Calculated properties

Task: estimate the HSE06 with spin-orbit coupling result for TaScS4 (P2/m).
Answer: E_inv (HSE06, negative for inverted bands) 0.65 eV, SOC-included electronic gap at the HSE06 level 0.53 eV and topological bandgap Eg,topo (HSE06) 0.00 eV